DFT results

r2SCAN+D3 gives iridium trisilicide in No. 186 a volume of the unit cell of 121.5 Å³, a number of formula units Z of 2 and a volume per atom of 15.19 Å³. hybrid DFT (HSE06) predicts that CdHg₃O₆Zn₂ in No. 1 has a volume of the conventional unit cell of 182.7 Å³ and a number of formula units Z of 1. r2SCAN+D3(BJ) gives AsHg₂I₂ in No. 2 a cell volume V of 338.3 Å³ and a number of formula units Z of 2. DFT-PBEsol predicts that Hf₂KN₅Zr₂ in No. 166 has a conventional cell volume (hexagonal axes, Z = 3) of 386.4 Å³. r2SCAN+rVV10 predicts that NaO₄ScTi in No. 26 has a volume of the unit cell (Z = 4) of 303.8 Å³. DFT (r2SCAN) gives AuPb₂ in No. 205 a unit cell volume (Z = 4) of 340.2 Å³. HSE06+D3 gives titanium disulfide in No. 186 a cell volume V (6 atoms) of 118.1 Å³. DFT-PBE gives platinum a cell volume V (4 atoms) of 62.58 Å³.